{"formula": "monoclinic ordered Mg0.5Cd0.5Se", "sg": "Cm", "xc": "r2SCAN+rVV10", "elastic constant C44 [GPa]": 20.7, "elastic constant C55 [GPa]": 16.7, "elastic constant C66 [GPa]": 11.5, "elastic constant C15 [GPa]": 2.5, "elastic constant C25 [GPa]": 5.6, "elastic constant C35 [GPa]": -8.4}
{"formula": "tetragonal Ir4Zn2InSn", "sg": "P4/mmm", "xc": "DFT-r2SCAN", "elastic constant C11 [GPa]": 341, "elastic constant C12 [GPa]": 139, "elastic constant C13 [GPa]": 176, "elastic constant C33 [GPa]": 299, "elastic constant C44 [GPa]": 100, "elastic constant C66 [GPa]": 62.5}
{"formula": "LaRhGa3", "sg": "Cmcm", "xc": "DFT-r2SCAN", "elastic constant C11 [GPa]": 157, "elastic constant C12 [GPa]": 66.2, "elastic constant C13 [GPa]": 71.6, "elastic constant C22 [GPa]": 173, "elastic constant C23 [GPa]": 67.9, "elastic constant C33 [GPa]": 158}
{"formula": "monoclinic Pd(NO3)2", "sg": "P2_1/c", "xc": "r2SCAN+rVV10", "elastic constant C11 [GPa]": 33.8, "elastic constant C12 [GPa]": 24.5, "elastic constant C13 [GPa]": 21.4, "elastic constant C22 [GPa]": 52.0, "elastic constant C23 [GPa]": 47.4, "elastic constant C33 [GPa]": 84.9}
{"formula": "CuSbSe", "sg": "Pmn21", "xc": "DFT-r2SCAN", "elastic constant C11 [GPa]": 92.3, "elastic constant C12 [GPa]": 55.0, "elastic constant C13 [GPa]": 58.0, "elastic constant C22 [GPa]": 113, "elastic constant C23 [GPa]": 66.7, "elastic constant C33 [GPa]": 93.8}
{"formula": "orthorhombic Na2SiP2", "sg": "Ibam", "xc": "DFT-r2SCAN", "elastic constant C44 [GPa]": 9.6, "elastic constant C55 [GPa]": 15.3, "elastic constant C66 [GPa]": 19.2}
{"formula": "tetragonal La2Au4Al3Sn", "sg": "P-4m2", "xc": "DFT-r2SCAN", "elastic constant C11 [GPa]": 151, "elastic constant C12 [GPa]": 52.8, "elastic constant C13 [GPa]": 86.3, "elastic constant C33 [GPa]": 136, "elastic constant C44 [GPa]": 45.8, "elastic constant C66 [GPa]": 35.2}
{"formula": "MnRh5Pd2", "sg": "I4/mmm", "xc": "DFT-r2SCAN", "elastic constant C11 [GPa]": 325, "elastic constant C12 [GPa]": 178, "elastic constant C13 [GPa]": 176, "elastic constant C33 [GPa]": 311, "elastic constant C44 [GPa]": 133, "elastic constant C66 [GPa]": 143}
{"formula": "monoclinic Mg8In2Sb", "sg": "C2/m", "xc": "DFT-r2SCAN", "elastic constant C11 [GPa]": 71.9, "elastic constant C12 [GPa]": 28.3, "elastic constant C13 [GPa]": 36.5, "elastic constant C22 [GPa]": 70.3, "elastic constant C23 [GPa]": 31.4, "elastic constant C33 [GPa]": 68.0}
{"formula": "tetragonal CdBeS2", "sg": "I-42d", "xc": "DFT-r2SCAN", "elastic constant C11 [GPa]": 117, "elastic constant C12 [GPa]": 62.1, "elastic constant C13 [GPa]": 61.2, "elastic constant C33 [GPa]": 91.4, "elastic constant C44 [GPa]": 47.3, "elastic constant C66 [GPa]": 46.1}
{"formula": "orthorhombic Rb2Ga2P2S9", "sg": "Pmn2_1", "xc": "r2SCAN+rVV10 and r2SCAN", "elastic constant C11 [GPa]": 62.6, "elastic constant C12 [GPa]": 6.1, "elastic constant C13 [GPa]": 9.6, "elastic constant C22 [GPa]": 28.0, "elastic constant C23 [GPa]": 7.7, "elastic constant C33 [GPa]": 37.3}
{"formula": "Sm2Cr2C3", "sg": "C2/m", "xc": "DFT-r2SCAN", "elastic constant C11 [GPa]": 233, "elastic constant C12 [GPa]": 93.9, "elastic constant C13 [GPa]": 98.0, "elastic constant C22 [GPa]": 219, "elastic constant C23 [GPa]": 106, "elastic constant C33 [GPa]": 263}
{"formula": "monoclinic C12H8Cl2N4Ni", "sg": "P2_1/c", "xc": "r2SCAN+rVV10", "elastic constant C44 [GPa]": 5.3, "elastic constant C55 [GPa]": 5.4, "elastic constant C66 [GPa]": 4.4, "elastic constant C15 [GPa]": 2.0, "elastic constant C25 [GPa]": 1.4, "elastic constant C35 [GPa]": 8.3}
{"formula": "TiPd6Sb", "sg": "P4/mmm", "xc": "DFT-r2SCAN", "elastic constant C11 [GPa]": 260, "elastic constant C12 [GPa]": 118, "elastic constant C13 [GPa]": 148, "elastic constant C33 [GPa]": 248, "elastic constant C44 [GPa]": 89.0, "elastic constant C66 [GPa]": 44.6}
{"formula": "triclinic Ni(NO3)2·4H2O", "sg": "P-1", "xc": "r2SCAN+U+rVV10", "elastic constant C45 [GPa]": 1.7, "elastic constant C46 [GPa]": -3.4, "elastic constant C56 [GPa]": 0.5}
{"formula": "ScVO2(SeO3)2", "sg": "P21/c", "xc": "DFT-r2SCAN", "elastic constant C11 [GPa]": 125, "elastic constant C12 [GPa]": 18.8, "elastic constant C13 [GPa]": 28.1, "elastic constant C22 [GPa]": 58.5, "elastic constant C23 [GPa]": 19.6, "elastic constant C33 [GPa]": 96.7}